Simulation summary

Calculations on BiMg2ScO6 [#146] with r2SCAN yield a single-crystal elastic constant C15 of 1.6 GPa.

Calculations on Ca2IrCuAl [#44] with r2SCAN yield a single-crystal elastic constant C11 of 138 GPa, a single-crystal elastic constant C12 of 46.0 GPa, a single-crystal elastic constant C13 of 58.4 GPa, a single-crystal elastic constant C22 of 98.2 GPa, a single-crystal elastic constant C23 of 43.8 GPa and a single-crystal elastic constant C33 of 134 GPa.

Calculations on TlThF5 [#14] with r2SCAN yield a single-crystal elastic constant C44 of 24.7 GPa, a single-crystal elastic constant C55 of 31.3 GPa, a single-crystal elastic constant C66 of 12.1 GPa, a single-crystal elastic constant C15 of -12.1 GPa, a single-crystal elastic constant C25 of -4.6 GPa and a single-crystal elastic constant C35 of -22.2 GPa.

With r2SCAN, we obtain for Cu2HfS3 [#11] a single-crystal elastic constant C46 of 2.4 GPa.

With r2SCAN, we obtain for PtSnO4 [#65] a single-crystal elastic constant C44 of 118 GPa, a single-crystal elastic constant C55 of 81.9 GPa and a single-crystal elastic constant C66 of 8.8 GPa.

With r²SCAN+rVV10, we obtain for Ba2Te3 [#2] a single-crystal elastic constant C11 of 44.8 GPa, a single-crystal elastic constant C12 of 27.6 GPa, a single-crystal elastic constant C13 of 21.2 GPa, a single-crystal elastic constant C22 of 39.7 GPa, a single-crystal elastic constant C23 of 18.6 GPa and a single-crystal elastic constant C33 of 54.7 GPa.

With r2SCAN, we obtain for Ca4Ti3SnSi4O20 [#2] a single-crystal elastic constant C45 of 23.6 GPa, a single-crystal elastic constant C46 of -9.6 GPa and a single-crystal elastic constant C56 of -16.7 GPa.

Calculations on Ti8C2N3 [#12] with r2SCAN yield a single-crystal elastic constant C11 of 386 GPa, a single-crystal elastic constant C12 of 99.9 GPa, a single-crystal elastic constant C13 of 107 GPa, a single-crystal elastic constant C22 of 384 GPa, a single-crystal elastic constant C23 of 102 GPa and a single-crystal elastic constant C33 of 341 GPa.

Calculations on Y5Rh4Ga [#123] with r2SCAN yield a single-crystal elastic constant C11 of 150 GPa, a single-crystal elastic constant C12 of 88.8 GPa, a single-crystal elastic constant C13 of 80.7 GPa, a single-crystal elastic constant C33 of 133 GPa, a single-crystal elastic constant C44 of 37.7 GPa and a single-crystal elastic constant C66 of 41.9 GPa.

Calculations on Zn2VO4 [#74] with r²SCAN+U yield a single-crystal elastic constant C11 of 274 GPa, a single-crystal elastic constant C12 of 116 GPa, a single-crystal elastic constant C13 of 146 GPa, a single-crystal elastic constant C22 of 273 GPa, a single-crystal elastic constant C23 of 163 GPa and a single-crystal elastic constant C33 of 238 GPa.

Calculations on SrY2TiN4 [#63] with r2SCAN yield a single-crystal elastic constant C11 of 262 GPa, a single-crystal elastic constant C12 of 65.7 GPa, a single-crystal elastic constant C13 of 82.5 GPa, a single-crystal elastic constant C22 of 254 GPa, a single-crystal elastic constant C23 of 63.9 GPa and a single-crystal elastic constant C33 of 253 GPa.

Calculations on CoGeF6 [R-3] with r²SCAN+U yield a single-crystal elastic constant C15 of -11.0 GPa.